When SrMgAuSiGe in C2221, No. 20 is calculated with HSE06 hybrid DFT, the volume of the conventional unit cell is 422.4 Å³ and the number of atoms in the cell is 20.
When In2WO6 in P42/mnm, No. 136 is calculated with DFT-LDA, the volume of the conventional unit cell is 216.0 Å³ and the number of formula units Z is 2.